DFT results

Compound, Space group, Theory, Remark, Total magnetic moment per formula unit [μB]
Cu5Mn2O2(PO4)4, #5, r2SCAN+U, -, 0.00
CsFe14Co12Ga4, #123, r2SCAN, the magnetic order is undecided, 63.76
Lu5Co4Cu, #123, HSE06, another spin order may be lower, 2.91
TaGa3, I4/mmm, vdW-DF-cx, -, 0.00
Ca2LaRuO6, #2, M05-2X, other calculations of this phase find no net moment, 3.0
Cs3AuF6, #12, PBEsol, -, 0.00
CoCu, Cmme, LAK, another spin order may be lower, 1.89
copper molybdate (CuMoO4), #63, WC, other calculations of this phase find no net moment, 1.00
Mn2Sb2Te5, P-3m1, LDA, other calculations of this phase find no net moment, 9.77
V3B7O12NI, #120, r2SCAN+U, -, 8.00
K2AuOI, #51, r2SCAN, -, 0.00
LiYMg7Zn15N16, #156, r2SCANh, -, 0.00
Co2Ni3Ag, #123, LDA, another spin order may be lower, 5.47
Ca9Ir, #164, r2SCAN, the magnetic order is undecided, 0.65
cubic calcium nitride, -, r2SCANh, -, 0.00
Ta3VO6, #193, PBE, -, 2.07
pentamagnesium digallide (Mg5Ga2), #72, PBE, -, 0.00
B20 MnSi, P213, v2-sregTM, -, 1.00
CaPm2TlN, #123, r2SCAN+rVV10, 4f moments left out, 0.00
pyrochlore Lu2V2O7, -, AM05, -, 2.00
Tl2KVF6, Fm-3m, RPBE, another spin order may be lower, 2.0
LiAlSnSe4, #82, r2SCAN+rVV10, -, 0.00
tetragonal Mo5Si3, I4/mcm, r2SCAN+D4, -, 0.00
LaMoN3, #15, r2SCAN, -, 0.00
Na2TaNbO6, #146, r2SCAN+rVV10, -, 0.00
Bi2ZnB2O7, Pba2, HSE06, -, 0.00
NiPd, #166, WC, -, 1.07
La5Co2Au, I4/mcm, r2SCAN, -, 0.00
NbMo2CrN4, #10, PBEsol, -, 0.33
ZrReS4, #187, LDA, doubtful, 0.00
Ni2SeS5, #4, PBE, -, 0.00
ScFeGe, P-62m, MS2, other calculations of this phase find no net moment, 2.25